Calculated properties

At the PBEsol level, monoclinic Be2Ge2P3Sb in C2, monoclinic shows a polycrystalline shear modulus in the Voigt-Reuss-Hill approximation of 56.40 GPa, an E_VRH of 136.8 GPa, a Poisson's ratio (Voigt–Reuss–Hill average) of 0.213, a longitudinal wave velocity of the polycrystalline aggregate of 6.111 km s⁻¹ and a transverse wave speed cT in a polycrystalline solid of 3.690 km s⁻¹.

According to r2SCAN, tetragonal lanthanum platinum silver silicide (La2Pt4AgSi3) in P-4m2, tetragonal has a 5d-projected local density of states at the Fermi level per eV per lanthanum atom of 0.49, a 4f-projected local density of states at the Fermi level per eV per lanthanum atom of 0.062, a 5d-projected local density of states at the Fermi level per eV per platinum atom of 0.27, a 4d-projected local density of states at the Fermi level per eV per silver atom of 0.058 and a 3p-projected local density of states at the Fermi level per eV per silicon atom of 0.37.

At the r2SCAN level, TmSc2Bi in Cmcm shows a bulk elastic modulus of 64 GPa.

At the r2SCAN level, tetragonal gadolinium iron silicide (GdFeSi) in P4/nmm, tetragonal shows a μ_Gd of 7.27 μB, a μ_Fe of -2.55 μB and a μ_Si of 0.04 μB.

According to r2SCAN, tetragonal palladium indium antimonide (Pd6InSb) in P4/mmm, tetragonal has a calculated band gap of 0.00 eV.

At the r²SCAN+rVV10 level, melt-quenched amorphous In-Si-O (cation ratio In:Si = 91:9) (remark: a learned potential made the glass) shows a clamped-ion relative permittivity of 4.29 and a static dielectric constant of 15.5.

According to r2SCAN, HfZrRh2 in Amm2 has a magnitude of CQ(Zr) of 18.1 MHz and a highest ν_NQR(Zr) of 5.01 MHz.

According to r2SCAN, monoclinic Mg2Eu3Sr3Si4O16 in P2/c, monoclinic (remark: the magnetic order is undecided) has a net magnetization of 0.75 μB/atom.

According to r2SCAN, CaSiN2 in Pbca has an elastic stiffness constant C44 of 129 GPa, an elastic stiffness constant C55 of 126 GPa and an elastic stiffness constant C66 of 53.2 GPa.

At the r²SCAN+rVV10 and r²SCAN level, orthorhombic yttrium silver bismuth sulfide (YAgBi2S5) in Cmc2_1, orthorhombic shows an elastic stiffness constant C11 of 95.6 GPa, an elastic stiffness constant C12 of 17.6 GPa, an elastic stiffness constant C13 of 23.4 GPa, an elastic stiffness constant C22 of 29.4 GPa, an elastic stiffness constant C23 of 22.4 GPa and an elastic stiffness constant C33 of 45.4 GPa.

At the r²SCAN+rVV10 level, trigonal magnesium aluminum sulfide (Mg2Al2S5) in P-3m1, trigonal shows a K/G of 1.75, a longitudinal sound velocity of 5.80 km s⁻¹, a transverse sound velocity of 3.30 km s⁻¹, an average sound velocity of 3.67 km s⁻¹, a T_Debye of 404 K and a minimum lattice thermal conductivity of 0.94 W/mK.

At the HSE06 level, tetragonal calcium gallium tin nitride (Ca2GaSnN) in P4/mmm, tetragonal shows a net magnetization of 0.00 μB/atom.